{"formula": "carbon ditelluride (CTe2)", "sg": "P4_2/mnm", "case": "at 3 GPa", "xc": "r²SCAN+rVV10", "lattice parameter along the a axis [Å]": 5.411, "length of lattice vector c [Å]": 5.825, "density [g/cm^3]": 5.204, "average nearest-neighbor distance [Å]": 1.896, "mean radius of the first coordination shell around the tellurium site [Å]": 1.896}
{"formula": "Ta3Co3GaSb2", "sg": "Imm2", "case": "(010) surface plane, spin polarization neglected", "xc": "r2SCAN", "surface energy γ [J m⁻²]": 1.41}
{"formula": "BaSr2S3", "sg": "Immm", "xc": "r²SCAN+rVV10 shifted to the HSE06 gap", "RI at 589 nm (along a)": 2.16, "refractive index along the b axis at 589 nm": 2.17, "nc(589 nm)": 2.17}
{"formula": "MnV4O12", "sg": "C2", "xc": "r²SCAN+U", "elastic stiffness C44 [GPa]": 26.7, "elastic stiffness C55 [GPa]": 24.4, "elastic stiffness C66 [GPa]": 41.7, "elastic stiffness C15 [GPa]": -6.6, "elastic stiffness C25 [GPa]": 3.7, "elastic stiffness C35 [GPa]": -0.8}
{"formula": "Mg2AsN3", "sg": "Cmc21", "case": "As vacancy", "xc": "r²SCAN with HSE06 band edges", "remark": "further charges may be stable", "no. of unpaired electrons for defect charge +3": 0.00, "no. of unpaired electrons for defect charge +1": 0.00, "no. of unpaired electrons for defect charge -1": 0.00, "no. of unpaired electrons for defect charge -2": 1}
{"formula": "Ag(BF4)2", "sg": "C2/m", "xc": "r²SCAN+rVV10", "remark": "elastically unstable", "elastic stiffness C44 [GPa]": -4.4, "elastic stiffness C55 [GPa]": 25.7, "elastic stiffness C66 [GPa]": 2.3, "elastic stiffness C15 [GPa]": -11.7, "elastic stiffness C25 [GPa]": 25.6, "elastic stiffness C35 [GPa]": -2.4}
{"formula": "Ba2CaNi3F12", "sg": "R-3m", "xc": "r²SCAN+U", "hole effective density of states (Nv) at 300 K [per cm³]": 1.2e+20, "separation of the two highest valence bands in the VBM spin channel [eV]": 0.14, "ΔE to VB top of opposite spin [eV]": 0.17}
{"formula": "CoSb3(110)/RbHgF3(110) interface", "xc": "r²SCAN+rVV10", "closest atomic contact across the interface [Å]": 1.93, "interfacial dipole shift [eV]": -1.15}
{"formula": "CaPd2Ge", "sg": "Pnma", "xc": "r2SCAN", "Drude plasma frequency [eV]": 3.70, "√⟨v_F²⟩ [×10⁵ m/s]": 5.13, "ρ0λ product [×10⁻¹⁶ Ω m²]": 19.1, "ωp,min [eV]": 3.32, "max. plasma freq. [eV]": 4.32, "product of bulk resistivity and mean free path (ρ0λ) along the optimal axis [×10⁻¹⁶ Ω m²]": 14.7}
{"formula": "Ba3Ir4Ge4", "sg": "I-43m", "xc": "r2SCAN", "average Bader volume per Ba atom [Å^3]": 24.7, "average Bader volume per Ir atom [Å^3]": 22.9, "average Bader volume per Ge atom [Å^3]": 19.4}
{"formula": "Ca4P6O19", "sg": "P-1", "case": "Ca-site Dy, Wyckoff 2i, at 0.1 0.65 0.33 in direct coordinates", "xc": "r²SCAN with HSE06 band edges", "remark": "4f levels left out", "charge-state transition level (1+/1−) referenced to the VBM [eV]": 4.38, "charge-state transition level (1+/1−) under the CBM [eV]": 3.05}
{"formula": "BaTaSbO6", "sg": "P-31c", "case": "600 K", "xc": "r2SCAN", "median speed of heat-carrying phonons along the highest-κ direction [km s⁻¹]": 2.1, "median τ of heat-carrying phonons along the κ_max direction [ps]": 4.3}
{"formula": "YPd3Au9", "sg": "C2/m", "xc": "r2SCAN", "shortest Pd–Au distance [Å]": 2.68, "shortest Au–Au bond length [Å]": 2.73, "shortest Y–Au distance [Å]": 3.07}
{"formula": "ZrNi", "sg": "Pmma", "xc": "r2SCAN", "electric field gradient Vzz at Zr [×10²¹ V/m²]": 1.03, "EFG asymmetry parameter η at the Zr site": 0.35, "magnitude of the Zr quadrupole coupling constant [MHz]": 4.37, "highest NQR transition frequency for Zr [MHz]": 1.28, "electric field gradient Vzz at Ni [×10²¹ V/m²]": 3.52, "EFG asymmetry parameter η at the Ni site": 0.56}
{"formula": "D022 niobium trialuminide", "xc": "r²SCAN + SOC", "remark": "The undoped crystal's own electrons and holes change the coefficient by 10 μV/K or more up to 10²¹ per cm³ at 300 K, up to 10²¹ at 600 K and up to 10²¹ at 900 K, and the second set's often at heavier doping and lower temperature too. Those values hang on the overlap, and on giving electrons and holes the same relaxation time. HSE06 gives these bands no gap", "intrinsic electrical conductivity in the a direction divided by the relaxation time at 300 K [×10¹⁸ per Ω m s]": 44, "intrinsic electrical conductivity in the a direction divided by the relaxation time at 600 K [×10¹⁸ per Ω m s]": 46, "intrinsic electrical conductivity in the a direction divided by the relaxation time at 900 K [×10¹⁸ per Ω m s]": 48, "σc/τ (undoped, 300 K) [×10¹⁸ per Ω m s]": 53, "σc/τ (undoped, 600 K) [×10¹⁸ per Ω m s]": 62, "σc/τ (undoped, 900 K) [×10¹⁸ per Ω m s]": 71}
{"formula": "Mo2N", "sg": "I41/amd", "xc": "r²SCAN+D3", "rigidity modulus μ of the isotropic aggregate [GPa]": 97.6, "polycrystalline elastic modulus E [GPa]": 266, "ν_iso": 0.364, "second-order elastic constant C11 [GPa]": 586, "second-order elastic constant C12 [GPa]": 165, "second-order elastic constant C13 [GPa]": 253, "expt.": "Mo2N (fcc, Fm-3m): Young's modulus = 401 GPa (film, nanoindentation)"}
{"formula": "LaYAsTe", "sg": "R3m", "xc": "r²SCAN+rVV10", "bare Drude plasma energy [eV]": 3.82, "minimum unscreened ħω_p over polarizations [eV]": 3.23, "lowest plasmon energy ħω_pl [eV]": 1.46, "photon-energy span of the clear window above the plasmon [eV]": 0.00, "solar absorptance at zero transmittance [%]": 63, "visible light transmittance of a 10 nm film [%]": 61}
{"formula": "LaPt2ZnGa2", "sg": "P-3m1", "xc": "r2SCAN", "imaginary dielectric function ε2 (interband only) at 3 eV": 12, "imaginary dielectric function ε2 (interband only) at 5 eV": 8.2}
{"formula": "Pnma Ni2Si(101) on Pnma MgB4(100)", "xc": "r²SCAN+rVV10", "remark": "this method failed a lab check: work of separation", "work of separation per unit area [J m⁻²]": 2.39}
{"formula": "Al2SbTe4", "sg": "P4/nnc", "xc": "r²SCAN + SOC", "SOC-induced valence-band spin splitting [meV]": 0.00, "spin-splitting coefficient αVB [eV Å]": 0.00, "spin splitting of the conduction band [meV]": 0.00, "conduction-band spin-splitting coefficient α [eV Å]": 0.00}
{"formula": "NiCO3·5H2O", "sg": "P1", "xc": "r²SCAN+rVV10", "bulk modulus [GPa]": 36}
{"formula": "Hf5GaSb3", "sg": "P6_3/mcm", "case": "neutral Hf vacancy, Wyckoff 4d, x = 1/3, y = 2/3, z = 0, hafnium-rich growth", "xc": "r2SCAN", "energy of formation with atoms fixed at their unrelaxed positions [eV]": 1.51}
{"formula": "Ti4Co3", "sg": "R-3", "xc": "PET-OMat-S (machine-learned potential)", "remark": "without LO-TO splitting", "highest-frequency Γ mode without LO–TO splitting [1/cm]": 294}
{"formula": "CaMg2S3", "sg": "Immm", "xc": "LDA", "effective mass of electrons [m0]": 0.24}
{"formula": "Ni2IrTe6", "sg": "P-31m", "xc": "r²SCAN+rVV10", "bulk modulus [GPa]": 53}
{"formula": "CsK2PuF6", "sg": "R3", "xc": "r²SCAN+U", "mean Bader effective charge QB of Cs [e]": 0.92, "mean Bader effective charge QB of K [e]": 0.89, "mean Bader effective charge QB of Pu [e]": 2.28, "mean Bader effective charge QB of F [e]": -0.83}
{"formula": "Nb3Pd", "sg": "Pm-3n", "xc": "r2SCAN", "formation energy [eV atom⁻¹]": -0.17}
{"formula": "Rb2SrF2I2", "sg": "I4/mmm", "xc": "PBEsol+D3", "lowest zone-centre optic mode frequency (negative when imaginary) [1/cm]": 38.38}
{"formula": "InGaSb2(100) [zincblende (110)]/Xe(100) interface", "xc": "r²SCAN+rVV10", "work of separation per unit area [J m⁻²]": 0.14, "closest atomic contact across the interface [Å]": 4.14, "interfacial dipole shift [eV]": 0.22}
{"formula": "Li4Al3Cr3Sb2O16", "sg": "Cm", "case": "(010) surface plane", "xc": "r²SCAN+U", "surface energy γ [J m⁻²]": 1.68}
{"formula": "Cu5Sn", "sg": "C2/m", "xc": "PBEsol", "formation energy [eV atom⁻¹]": 0.02}
{"formula": "FeVF6", "sg": "Fm-3m", "case": "in the unit cell of FeNbF6", "xc": "HLE17", "remark": "doubtful: the cells may be in different spin or electronic states, so their differences needn't come from the stated change", "magnetic moment [μB per atom]": 0.84}